At the PBEsol level, hexagonal WZrC2 (P-6) shows a cell volume of 143.4 Å³ and a number of atoms in the cell of 12. At the r2SCAN+U level, monoclinic Pu2Si2O7 (C2/m) shows a volume of the unit cell (22 atoms) of 310.9 Å³ and a volume per atom of 14.13 Å³. At the PET-OMAD-S (machine-learned potential) level, tetragonal RuOsAl2 (P4/mmm) shows a conventional cell volume (4 atoms) of 53.14 Å³. At the r²SCAN level, trigonal ScMg2Zn3 (P-3m1) shows a cell volume of 209.5 Å³ and a number of formula units Z of 2. According to r²SCAN, tetragonal Nb3Mn8Al5 (I4/mmm) has a volume of the unit cell of 475.2 Å³ and a number of atoms in the cell of 32. According to PBEsol, K2PtH6 (Fm-3m) has a cell volume V of 517.9 Å³ and a number of formula units Z of 4. According to SOGGA, rhombohedral MgLa2TiO6 (R-3) has a unit-cell volume (hexagonal axes) of 356.2 Å³, a number of formula units Z of 3 and a volume per atom of 11.87 Å³. According to r²SCAN, Hf2ZrAlC4 (Pmmm) has a unit-cell volume (8 atoms) of 96.78 Å³. At the r²SCAN level, rhombohedral Y3Sc2Al2N7 (R-3m) shows a unit-cell volume (hexagonal axes) of 498.4 Å³ and a number of formula units Z of 3. According to MACE-MPA-0+D3(BJ) (machine-learned potential), rhombohedral ordered Cd0.2Hg0.4Zn0.4S (R3m) has a cell volume V (hexagonal axes, 30 atoms) of 693.9 Å³ and a volume per atom of 23.13 Å³. According to PBE+U, tetragonal K2LiMnF6 (I4/mmm) has a unit cell volume of 271.2 Å³ and a number of atoms in the cell of 20. According to r²SCAN, Li2PbF6 (Fddd) has a cell volume (Z = 8) of 934.6 Å³. According to r2SCAN+rVV10, triclinic KBa4Nb3S12 (P-1) has a conventional cell volume of 1240 Å³ and a number of atoms in the cell of 40. At the PBEsol level, orthorhombic NbV2Si6 (C222) shows a unit-cell volume of 236.7 Å³ and a number of atoms in the cell of 18. According to PBEsol, orthorhombic SnGe5C2 (Pmm2) has a unit-cell volume of 145.0 Å³ and a number of formula units Z of 1. According to r²SCAN, RbLiSi2O5 (P21212) has a unit cell volume of 501.8 Å³, a number of formula units Z of 4 and a volume per atom of 13.94 Å³.